Computed values

[r2SCAN+rVV10] kawazulite (Bi2Te2Se): shear modulus G = 18 GPa, Young's modulus E = 46 GPa
[r2SCAN] Tb3Co2Ge4 (C2/m, #12): shear modulus G = 60 GPa, Young's modulus E = 150 GPa
[r2SCAN] Sr4Pd5ZnP6 (C2/m, #12): shear modulus G = 46 GPa, Young's modulus E = 117 GPa
[r2SCAN] Co5Al (Cmmm, #65): shear modulus G = 78.4 GPa, Young's modulus E = 206 GPa, Poisson's ratio = 0.32, theoretical density = 7.92 g/cm^3, hydrostatic bulk modulus = 187 GPa, universal elastic anisotropy index = 3.9
[r2SCAN+rVV10] CuNb2Se4S2 (C2/m, #12): shear modulus G = 19.8 GPa, Young's modulus E = 51.3 GPa, Poisson's ratio = 0.29, theoretical density = 5.53 g/cm^3, hydrostatic bulk modulus = 32.8 GPa, universal elastic anisotropy index = 5.0
[r2SCAN] Sc2Te3 (Fddd, #70): shear modulus G = 26 GPa, Young's modulus E = 64 GPa
[r2SCAN] Li4Nd3Ge4 (Immm, #71): shear modulus G = 48.2 GPa, Young's modulus E = 114 GPa, Poisson's ratio = 0.19, theoretical density = 5.59 g/cm^3, hydrostatic bulk modulus = 60.6 GPa, universal elastic anisotropy index = 0.35
[r2SCAN+rVV10] P2S3 (P2_1/c, #14): shear modulus G = 12.7 GPa, Young's modulus E = 31.4 GPa, Poisson's ratio = 0.24, theoretical density = 2.32 g/cm^3, hydrostatic bulk modulus = 13.6 GPa, universal elastic anisotropy index = 6.5
[r2SCAN] InHf3F15 (R-3c): shear modulus G = 54.1 GPa, Young's modulus E = 139 GPa, Poisson's ratio = 0.28, theoretical density = 6.67 g/cm^3, hydrostatic bulk modulus = 104 GPa, universal elastic anisotropy index = 3.3
[r2SCAN] Ca5In2 (R-3m, #166): shear modulus G = 19.7 GPa, Young's modulus E = 48.1 GPa, Poisson's ratio = 0.22, theoretical density = 3.05 g/cm^3, hydrostatic bulk modulus = 28.9 GPa, universal elastic anisotropy index = 0.26
[r2SCAN] TaCr2 (P6_3/mmc, #194): shear modulus G = 90 GPa, Young's modulus E = 241 GPa
[r2SCAN+rVV10] Bi3Te2Se (P-3m1, #164): shear modulus G = 19.3 GPa, Young's modulus E = 48.7 GPa, Poisson's ratio = 0.26, theoretical density = 8.01 g/cm^3, hydrostatic bulk modulus = 31.0 GPa, universal elastic anisotropy index = 2.2
[r2SCAN] La2AgPdO6 (P-1, #2): shear modulus G = 44.2 GPa, Young's modulus E = 121 GPa, Poisson's ratio = 0.36, theoretical density = 7.24 g/cm^3, hydrostatic bulk modulus = 147 GPa, universal elastic anisotropy index = 0.39
[r2SCAN] VRhPdAu (P4mm, #99): shear modulus G = 59.9 GPa, Young's modulus E = 162 GPa, Poisson's ratio = 0.35, theoretical density = 12.7 g/cm^3, hydrostatic bulk modulus = 184 GPa, universal elastic anisotropy index = 0.71
[r2SCAN] scheelite-type NaLaMo2O8 (I-4, #82): shear modulus G = 32.1 GPa, Young's modulus E = 83.8 GPa, Poisson's ratio = 0.30, theoretical density = 4.83 g/cm^3, hydrostatic bulk modulus = 70.9 GPa, universal elastic anisotropy index = 0.44 [lab value: NaLaMo2O8 (scheelite, I41/a): density = 4.79 g/cm³ (single crystal)]
[r2SCAN] KZn4SbO7 (P6_3mc, #186): shear modulus G = 51.6 GPa, Young's modulus E = 139 GPa, Poisson's ratio = 0.34, theoretical density = 5.47 g/cm^3, hydrostatic bulk modulus = 148 GPa, universal elastic anisotropy index = 0.07
[r2SCAN+rVV10] Eu2(C4O4)2(C2O4)·4H2O (P2_1/c, #14): shear modulus G = 16.1 GPa, Young's modulus E = 40.2 GPa, Poisson's ratio = 0.24, theoretical density = 2.85 g/cm^3, hydrostatic bulk modulus = 24.9 GPa, universal elastic anisotropy index = 1.8
[r2SCAN+D4] La2PI2 (P-3m1, #164): shear modulus G = 13 GPa, Young's modulus E = 34 GPa
[r2SCAN+rVV10] K2Ti4O9 (C2/m, #12): shear modulus G = 41 GPa, Young's modulus E = 106 GPa
[r2SCAN] PtCuAu2 (P4/mmm): shear modulus G = 35.7 GPa, Young's modulus E = 100 GPa, Poisson's ratio = 0.41, theoretical density = 17.4 g/cm^3, hydrostatic bulk modulus = 181 GPa, universal elastic anisotropy index = 1.9
[r2SCAN] BaSrNF (R3m, #160): shear modulus G = 19.4 GPa, Young's modulus E = 51.6 GPa, Poisson's ratio = 0.33, theoretical density = 5.18 g/cm^3, hydrostatic bulk modulus = 50.6 GPa, universal elastic anisotropy index = 4.0
[r2SCAN] PuB2C (R-3m, #166): shear modulus G = 124 GPa, Young's modulus E = 296 GPa, Poisson's ratio = 0.19, theoretical density = 10 g/cm^3, hydrostatic bulk modulus = 155 GPa, universal elastic anisotropy index = 0.57
[r2SCAN+rVV10] Ag2Cu2O3 (I41/amd): shear modulus G = 17.1 GPa, Young's modulus E = 49.1 GPa
[r2SCAN] CsHf2N3 (I4/mmm, #139): shear modulus G = 76 GPa, Young's modulus E = 195 GPa